According to r²SCAN+rVV10, CeCl2F4 (space group P2/m, monoclinic) has a spin polarization of the density of states at the Fermi level of 83 %.

At the r²SCAN+U level, CuNiCoO4 (space group C2/m, monoclinic) shows a spin polarization of the density of states at the Fermi level of -100 %.

According to r2SCAN meta-GGA, A-site-ordered perovskite NaCu3V4O12 has a spin polarization of the density of states at the Fermi level of -100 %.

According to r2SCAN meta-GGA, LaMgSn (space group P63/mmc, hexagonal) has a spin polarization of the density of states at the Fermi level of -9 %.